CoNiZnSn (F-43m); r2SCAN + SOC; orbital moment μ_L of Co for spins parallel to the a axis 0.058 μ_B; orbital moment μ_L of Ni for spins parallel to the a axis 0.014 μ_B